Calculated properties

r2SCAN predicts that rhombohedral Ba7PdB6O18 (space group R-3) (at T = 600 K) has a median mean free path of heat-carrying phonons of 8.7 nm, a median group velocity of heat-carrying phonons of 2.0 km s⁻¹ and a median relaxation time of heat-carrying phonons of 4.1 ps.

r²SCAN+U gives triclinic UHgBr6 (space group P-1) a nearest-neighbour Hg–Br distance of 2.58 angstrom and a nearest-neighbour U–Br distance of 2.74 angstrom.

MACE-MPA-0 (machine-learned potential) gives monoclinic ordered CoTe0.5Se0.5S (space group Pm) (SL with (m, n) = (1, 1)) a formation energy from the elements of -0.3 eV atom⁻¹.

r2SCAN predicts that Hf3Zn3N (space group Fd-3m) has an interband imaginary permittivity ε″ at 0.5 eV of 46, an interband imaginary permittivity ε″ at 0.75 eV of 53, an interband imaginary permittivity ε″ at 1 eV of 38, an interband imaginary permittivity ε″ at 1.25 eV of 29, an interband imaginary permittivity ε″ at 1.5 eV of 20 and an interband imaginary permittivity ε″ at 2 eV of 19.

r2SCAN predicts that orthorhombic zirconium digermanide (ZrGe2) (space group Cmcm) has an electron-phonon coupling strength of 0.30, a proportion of the total e-ph coupling strength λ carried by the three lowest-lying branches of 16 %, a SC transition temperature (Tc) of 0.00 K, a superconducting critical temperature T_c (anisotropic calculation) of 0.00 K, a renormalized Sommerfeld coefficient γ_0(1 + λ_ep) of 2.3 mJ/(K² mol of formula units) and a spin-summed density of states at the Fermi energy of 0.25 per eV per atom. As measured, it has a superconducting temperature of 0.3 K (oC12 (ZrSi2)).

r²SCAN+U predicts that hexagonal RbUS2O8 (space group P6_3/mmc) has a principal component of the electric field gradient at the rubidium site of 1.46 ×10²¹ V/m², an EFG asymmetry (Rb) of 0.00, a magnitude of the Rb quadrupole coupling constant of 4.71 MHz, a highest zero-field quadrupole resonance frequency of the Rb nuclei of 2.36 MHz, a principal component of the electric field gradient at the sulfur site of 0.72 ×10²¹ V/m² and an EFG asymmetry (S) of 0.00.

r²SCAN+rVV10 with HSE06 band edges predicts that I4/mmm BaO2(001) contacted by I4/mmm Mn3Ga(001) (remark: this method failed a lab check: a barrier's change between two metals on one substrate) has a φ_Bn of 2.95 eV and a φ_Bp of 0.91 eV.

r²SCAN+rVV10 gives Sr2CaPd3Sb4 (space group P-4m2) an interband imaginary permittivity ε″ at 0.5 eV of 54, an interband imaginary permittivity ε″ at 0.75 eV of 29, an interband imaginary permittivity ε″ at 1 eV of 21, an interband imaginary permittivity ε″ at 1.25 eV of 15, an interband imaginary permittivity ε″ at 1.5 eV of 7.6 and an interband imaginary permittivity ε″ at 2 eV of 7.3.

r²SCAN+D3(BJ) predicts that trigonal Mo3TiS5Te3 (space group P3m1) has a lowest zone-center optical phonon frequency (negative if imaginary) of 18.01 cm-1.

r2SCAN gives monoclinic Zn2AuBa2 (space group C2/m) a C44 of 10.7 GPa, a C55 of 10.2 GPa, a C66 of 9.7 GPa, a C15 of -3.0 GPa, a C25 of -1.8 GPa and a C35 of -5.9 GPa.

r2SCAN predicts that tetragonal NiCoNaAs2 (space group I-4m2) has a magnetic moment of 0.0 Bohr magnetons per atom.

r²SCAN+rVV10 predicts that Li(110) on Al-ended Ti2AlN(0001) (211 MAX structure) has a work of separation (WoS) of 1.90 J m⁻², a work of adhesion W_ad (at most 2γ_metal) of 1.10 J m⁻², a wetting angle of 0 deg and an equilibrium interfacial distance d_0 of 2.17 angstrom.